DFT results

At the DFT-LDA level, Al2B2N2AsP (space group #25) shows a unit cell volume (Z = 1) of 115.5 Å³. At the rVV10 level, Pt2S2SeTe (space group #1) shows a unit cell volume of 127.8 Å³, a number of formula units Z of 1 and a volume per atom of 21.31 Å³. At the r2SCAN meta-GGA level, Mg4TeSe3 (space group P63mc) shows a unit cell volume (16 atoms) of 446.8 Å³. At the r2SCAN meta-GGA level, KBiTi2O6 (space group #225) shows a unit cell volume of 471.4 Å³ and a number of formula units Z of 4.